Nd4Ga2O9 (P21/c) by r2SCAN shifted to the HSE06 gap → refractive index at 589 nm (at 27° from c) 1.90, refractive index at 589 nm (at 46° from a) 1.91, refractive index at 589 nm (along b) 1.91
In2NpBr6 (P21/c) by r2SCAN+U → energy above hull 97 meV/atom, density 4.75 g/cm³
Mo8Fe (I4/mmm) by r²SCAN → nearest neighbours (Mo–Mo) 2.69 Å, nearest neighbours (Mo–Fe) 2.70 Å
YB4 (P4/mbm) by HSE06 + spin-orbit coupling → undoped conductivity over relaxation time (a, 300 K) 170 ×10¹⁸ per Ω m s, undoped conductivity over relaxation time (a, 600 K) 170 ×10¹⁸ per Ω m s, undoped conductivity over relaxation time (a, 900 K) 170 ×10¹⁸ per Ω m s, undoped conductivity over relaxation time (c, 300 K) 370 ×10¹⁸ per Ω m s, undoped conductivity over relaxation time (c, 600 K) 370 ×10¹⁸ per Ω m s, undoped conductivity over relaxation time (c, 900 K) 380 ×10¹⁸ per Ω m s
Cd2OS (P3m1), at 0.5 GPa by SevenNet-l3i5 (machine-learned potential) → volume 21.1 Å³/atom
cubic BAs (F-43m), As on B's site next to Be on B's site by HSE → transition level above valence band (+1/0) 1.22 eV, transition level below conduction band (+1/0) 0.61 eV, transition level above valence band (0/-1) 1.64 eV, transition level below conduction band (0/-1) 0.19 eV
Bi6SeO12 (R-3), n-type carriers by r2SCAN + spin-orbit coupling → Seebeck coefficient at 600 K (doping 1e+18 per cm³) -662 μV/K, Seebeck coefficient at 600 K (doping 1e+19 per cm³) -464 μV/K, Seebeck coefficient at 600 K (doping 1e+20 per cm³) -266 μV/K, Seebeck coefficient at 600 K (doping 1e+21 per cm³) -80 μV/K
Ca3AlP3 (Cmce), at 600 K by r²SCAN → frequency below which heat is carried in 100 nm grains (50%) 60 cm-1, frequency below which heat is carried in 100 nm grains (90%) 168 cm-1
ordered Hf0.25Ti0.75Zn2 (P3m1), neutral vacancy on the Ti sublattice (next to 3 Hf, 1 Ti and 12 Zn), 36-atom cell by PBEsol+DMFT → largest lasting moment of a d shell in the paramagnet 0.866 μB, largest instantaneous moment of a d shell 1.891 μB
Bi2TeO6 (P21/c) by r²SCAN → nearest neighbours (Te–O) 1.92 Å, nearest neighbours (Bi–O) 2.17 Å
D1a WNi4 by HSE (remark: without LO-TO splitting) → highest zone-center phonon frequency 272 cm-1
C28H28Cl2Sn2 (P-1) by HSE → calculated least direct gap 4.87 eV, calculated band gap with spin-orbit coupling 4.87 eV, calculated least direct gap with spin-orbit coupling 4.87 eV
Sr3Ga2O6 (I4/mmm), Mn atom occupying a Ga lattice site by r2SCAN, against HSE06's band edges → defect's donor level, below the conduction-band bottom 1.24 eV, defect's deepest level, from the nearer band edge 1.24 eV
InTiF5 (Immm) by HSE → electronic permittivity 2.71, refractive index 1.65, birefringence 0.057, reflectance below the gap 0.060, electronic polarisability 11.6 Å³ per formula unit
C14H18O12S2Zn (P-1) by r2SCAN+rVV10 → elastic constant (C24) -3.1 GPa, elastic constant (C25) -3.4 GPa, elastic constant (C26) -2.1 GPa, elastic constant (C34) -14.8 GPa, elastic constant (C35) 7.4 GPa, elastic constant (C36) -0.5 GPa
Y3Au3Bi4 (I-43d), Zr atom occupying an Y lattice site by r2SCAN+rVV10 with HSE06 band edges → transition level above valence band (+1/0) 0.74 eV, transition level below conduction band (+1/0) 0.00 eV
NiPdCuSn (F-43m) by r²SCAN → electrons per atom (filled shells, Ni 3d) 9.0, band centre from the Fermi level (filled shells, Ni 3d) -1.61 eV, electrons per atom (filled shells, Pd 4d) 9.4, band centre from the Fermi level (filled shells, Pd 4d) -3.73 eV, electrons per atom (filled shells, Cu 3d) 9.8, band centre from the Fermi level (filled shells, Cu 3d) -2.78 eV
Rb3TlF6 (I4/mmm) by r²SCAN → mean Bader charge (Rb) 0.92 e, mean Bader charge (Tl) 1.90 e, mean Bader charge (F) -0.78 e
Fr2RaZn3F12 (R-3m) by r²SCAN → calculated band gap 0.00 eV
L12 Cu3Ag, single calcium impurity atom by r²SCAN (remark: it replaces Cu; with a chemical potential of 0.0 eV for the replaced atom) → heat of solution from its element 0.54 eV
ordered Hf0.5Zr0.5P (P-6m2) by r²SCAN → volume 18.3 Å³/atom
amorphous Si85H8C7 at 2.114 g/cm³ by r2SCAN+rVV10 (remark: a learned potential made the glass; this method failed its lab check; its conductivities tend to be low) → Allen-Feldman thermal conductivity (100 K) 0.391 W/(m K), Allen-Feldman thermal conductivity (150 K) 0.510 W/(m K), Allen-Feldman thermal conductivity (200 K) 0.577 W/(m K), Allen-Feldman thermal conductivity (250 K) 0.616 W/(m K), Allen-Feldman thermal conductivity (400 K) 0.666 W/(m K), Allen-Feldman thermal conductivity (500 K) 0.679 W/(m K)
Sb2XeF16 (P-1) by r2SCAN+rVV10 → mean Bader basin volume (Sb) 8.3 Å³, mean Bader basin volume (Xe) 11.3 Å³, mean Bader basin volume (F) 14.9 Å³
Co5Ni4Pt (P1) by r²SCAN → electrons per atom (filled shells, Co 3d) 7.7, band centre from the Fermi level (filled shells, Co 3d) -2.88 eV, electrons per atom (filled shells, Ni 3d) 8.8, band centre from the Fermi level (filled shells, Ni 3d) -2.31 eV, electrons per atom (filled shells, Pt 5d) 9.0, band centre from the Fermi level (filled shells, Pt 5d) -4.36 eV
wilkmanite (Ni3Se4) (C2/m) by r²SCAN → resistivity times mean free path along worst axis 22.4 ×10⁻¹⁶ Ω m², spin polarisation of current 37 %
YZn4Ga2 (Cmmm) by PET-MAD-S 1.6 (machine-learned potential) → lowest optical phonon at the zone centre (negative if imaginary) -75.16 cm⁻¹
CsCaInS3 (Cmcm) by r2SCAN+rVV10 shifted to the HSE06 gap → refractive index at long wavelengths 2.07, electronic permittivity 4.27, refractive index at 589 nm 2.15, birefringence at long wavelengths 0.074, birefringence at 589 nm 0.085, Abbe number 17
FeCr2S4 (C2/m), (20-1) surface, ending in S over Cr by r²SCAN → work function 5.02 eV
Ag2HgSiS4 (I-42m), hole carriers by HSE06 + spin-orbit coupling → Seebeck coefficient at 600 K (doping 1e+18 per cm³) 668 μV/K, Seebeck coefficient at 600 K (doping 1e+19 per cm³) 470 μV/K, Seebeck coefficient at 600 K (doping 1e+20 per cm³) 275 μV/K, Seebeck coefficient at 600 K (doping 1e+21 per cm³) 118 μV/K
CoAuO2 (R-3m) by the RPA on the volume (on r2SCAN's orbitals) → volume by the RPA 11.11 Å³ per atom
PdNi4 (I4/m), (1 1 0) face, 8.0 Å film by PBEsol+DMFT → largest lasting moment of a d shell in the paramagnet 0.876 μB, largest instantaneous moment of a d shell 1.042 μB
Sr6IrCu (C2/m) by r2SCAN+rVV10 → calculated band gap 0.00 eV